crystal  symmetry  method  formation energy per atom [eV per atom]
Cs6AgAuO2  P-6m2  AM05  -0.79